Simulation summary

* Sr3Al2O6 (space group I4/mmm): HSE06 volume of the unit cell (Z = 2) 282.6 Å³
* Ti4PtPd (space group P4/mmm): AM05 volume of the unit cell (Z = 1) 93.06 Å³, volume per atom 15.51 Å³
* BiGaN2 (space group P3m1): PET-MAD-S 1.6 (machine-learned potential) volume of the unit cell 64.16 Å³, number of formula units Z 1
* VMo4Sn (space group Cmmm): r²SCAN volume of the unit cell 192.0 Å³, number of atoms in the cell 12
* hexagonal MnTe: PBE volume of the unit cell 92.65 Å³, number of formula units Z 2
* VGe2 (space group I4/mmm): rev-vdW-DF2 volume of the unit cell 87.84 Å³, number of atoms in the cell 6
* MoWN2 (space group P3m1): r²SCAN volume of the unit cell (16 atoms) 160.2 Å³
* In3AlSbP3 (space group Pmm2): MACE-MPA-0 (machine-learned potential) volume of the unit cell 217.1 Å³, number of formula units Z 1
* BaPd4Ge4 (space group I4/m): PBEsol volume of the unit cell (18 atoms) 351.7 Å³, volume per atom 19.54 Å³
* orthorhombic perovskite PrRuO3: r²SCAN volume of the unit cell (Z = 4) 247.8 Å³
* LiCaAlF6 (space group P-31c): revPBE+D3 volume of the unit cell (Z = 2) 215.8 Å³, volume per atom 11.99 Å³
* ScYAl2O6 (space group P4/mmm): SevenNet-l3i5 (machine-learned potential) volume of the unit cell 99.76 Å³, number of atoms in the cell 10
* Li2LaBiSe2S2 (space group P2/m): LDA volume of the unit cell 177.5 Å³, number of formula units Z 1
* RhBe2Al (space group Fm-3m): r²SCAN volume of the unit cell 173.9 Å³, number of atoms in the cell 16
* Ni2CuAuS8 (space group C2/m): rev-vdW-DF2 volume of the unit cell (Z = 2) 414.5 Å³
* PdGaAl (space group F-43m): r²SCAN volume of the unit cell (Z = 4) 205.6 Å³